DFT results

| Formula | Symmetry | Theory | Result |
|---|---|---|---|
| MgWPt₆ | P4/mmm | r2SCAN meta-GGA | 5d-projected local density of states at the Fermi level per eV per tungsten atom 1.37; 5d-projected local density of states at the Fermi level per eV per platinum atom 0.41 |
| La₂AuGa₇ | P4̄m2 | r2SCAN meta-GGA | 5d-projected local density of states at the Fermi level per eV per lanthanum atom 0.24; 4f-projected local density of states at the Fermi level per eV per lanthanum atom 0.085; 5d-projected local density of states at the Fermi level per eV per gold atom 0.030; 4s-projected local density of states at the Fermi level per eV per gallium atom 0.020; 4p-projected local density of states at the Fermi level per eV per gallium atom 0.11 |
| Y₂Ni₃AuSi₄ | P4̄m2 | r2SCAN meta-GGA | 4d-projected local density of states at the Fermi level per eV per yttrium atom 0.48; 3d-projected local density of states at the Fermi level per eV per nickel atom 0.38; 5d-projected local density of states at the Fermi level per eV per gold atom 0.14; 3p-projected local density of states at the Fermi level per eV per silicon atom 0.25 |
| Sr8Pt2Au | C2/m | r2SCAN meta-GGA | 4d-projected local density of states at the Fermi level per eV per strontium atom 0.60; 5d-projected local density of states at the Fermi level per eV per platinum atom 0.074; 5d-projected local density of states at the Fermi level per eV per gold atom 0.024 |
| SrRh3BAs | Cmcm | r2SCAN meta-GGA | 4d-projected local density of states at the Fermi level per eV per strontium atom 0.16; 4d-projected local density of states at the Fermi level per eV per rhodium atom 0.35; 2p-projected local density of states at the Fermi level per eV per boron atom 0.18; 4s-projected local density of states at the Fermi level per eV per arsenic atom 0.012; 4p-projected local density of states at the Fermi level per eV per arsenic atom 0.35 |
| Y₂Ti₄Cu₃N₃ | C2/c | r2SCAN meta-GGA | 4d-projected local density of states at the Fermi level per eV per yttrium atom 0.67; 3d-projected local density of states at the Fermi level per eV per titanium atom 0.97; 3d-projected local density of states at the Fermi level per eV per copper atom 0.16; 2p-projected local density of states at the Fermi level per eV per nitrogen atom 0.10 |
| TaMoGaC | P3̄m1 | r2SCAN meta-GGA | 5d-projected local density of states at the Fermi level per eV per tantalum atom 0.62; 4d-projected local density of states at the Fermi level per eV per molybdenum atom 0.72; 4s-projected local density of states at the Fermi level per eV per gallium atom 0.072; 4p-projected local density of states at the Fermi level per eV per gallium atom 0.15; 2p-projected local density of states at the Fermi level per eV per carbon atom 0.11 |
| Ti₂Co₃Si | P6₃/mmc | r2SCAN meta-GGA | 3d-projected local density of states at the Fermi level per eV per titanium atom 0.94; 3d-projected local density of states at the Fermi level per eV per cobalt atom 0.87; 3p-projected local density of states at the Fermi level per eV per silicon atom 0.34 |